With r²SCAN with HSE06 band edges, we obtain for Cl on O's site in In6TeO12 (R-3) (site 18f at 0.02 0.22 0.4, in the growth that favours it most) a formation energy with Fermi level at valence band top (charge 0) of 2.78 eV.
With r²SCAN with HSE06 band edges, we obtain for interstitial In in CaIn2O4 (Fd-3m) (in the growth that favours it most) a formation energy with Fermi level at valence band top (charge +3) of -5.38 eV and a formation energy with Fermi level at valence band top (charge 0) of 4.30 eV.
Calculations on Cl-site O in orthorhombic Cs5Nb2S4Cl9 (Immm) (site 8l at 0 0.25 0.13, in the growth that favours it most) with r²SCAN+rVV10 with HSE06 band edges yield a formation energy with Fermi level at valence band top (charge +1) of 1.48 eV, a formation energy with Fermi level at valence band top (charge 0) of 1.68 eV and a formation energy with Fermi level at valence band top (charge -1) of 2.79 eV.
Calculations on Zr-site Al in tetragonal CaZrV2O8 (I-4m2) (in the growth that favours it most) with r²SCAN with HSE06 band edges yield a formation energy with Fermi level at valence band top (charge +2) of 2.89 eV, a formation energy with Fermi level at valence band top (charge 0) of 3.92 eV and a formation energy with Fermi level at valence band top (charge -1) of 4.96 eV.
With r²SCAN with HSE06 band edges, we obtain for Ba-site K in monoclinic BaHf2O5 (C2/m) (site 2a at 0 0 0, in the growth that favours it most) (remark: further charges may be stable) a formation energy with Fermi level at valence band top (charge +1) of 0.82 eV and a formation energy with Fermi level at valence band top (charge -1) of 1.65 eV.
With r²SCAN with HSE06 band edges, we obtain for O-site Cl in alumotantite (AlTaO4) (site 8d at 0.23 0.19 0.08, in the growth that favours it most) (remark: further charges may be stable) a formation energy with Fermi level at valence band top (charge +1) of -1.15 eV and a formation energy with Fermi level at valence band top (charge 0) of 3.27 eV.
With r²SCAN with HSE06 band edges, we obtain for Si-site Al in monoclinic MgSiAsP (Cc) (in the growth that favours it most) a formation energy with Fermi level at valence band top (charge +1) of 2.25 eV, a formation energy with Fermi level at valence band top (charge 0) of 1.48 eV and a formation energy with Fermi level at valence band top (charge -1) of 1.53 eV.
With r²SCAN with HSE06 band edges, we obtain for N-site P in monoclinic Hf3N4 (C2/m) (site 4i at 0.38 0 0.11, in the growth that favours it most) (remark: further charges may be stable) a formation energy with Fermi level at valence band top (charge +4) of -2.99 eV, a formation energy with Fermi level at valence band top (charge +1) of 1.09 eV and a formation energy with Fermi level at valence band top (charge 0) of 1.82 eV.
With r²SCAN with HSE06 band edges, we obtain for Te on the Ca site in monoclinic CaTe2O5 (P21/c) (in the growth that favours it most) (remark: further charges may be stable) a formation energy with Fermi level at valence band top (charge -2) of 8.93 eV.
With r²SCAN+rVV10 with HSE06 band edges, we obtain for P-site O in orthorhombic BaCaMgSbP (Cmc21) (in the growth that favours it most) a formation energy with Fermi level at valence band top (charge +1) of 1.48 eV, a formation energy with Fermi level at valence band top (charge 0) of 2.39 eV and a formation energy with Fermi level at valence band top (charge -1) of 3.89 eV.
Calculations on Si vacancy in Y3CuSiS7 (P63) (in the growth that favours it most) with r²SCAN with HSE06 band edges (remark: further charges may be stable) yield a formation energy with Fermi level at valence band top (charge +2) of 0.43 eV, a formation energy with Fermi level at valence band top (charge +1) of 1.33 eV, a formation energy with Fermi level at valence band top (charge 0) of 2.33 eV, a formation energy with Fermi level at valence band top (charge -1) of 4.13 eV, a formation energy with Fermi level at valence band top (charge -2) of 4.99 eV and a formation energy with Fermi level at valence band top (charge -3) of 7.08 eV.
With r²SCAN+rVV10 with HSE06 band edges, we obtain for a Ba vacancy in monoclinic Ba2SiSe4 (P21/m) (site 2e at 0.3 0.25 0.58, in the growth that favours it most) a formation energy with Fermi level at valence band top (charge +1) of 1.44 eV, a formation energy with Fermi level at valence band top (charge 0) of 1.49 eV, a formation energy with Fermi level at valence band top (charge -1) of 1.99 eV and a formation energy with Fermi level at valence band top (charge -2) of 3.05 eV.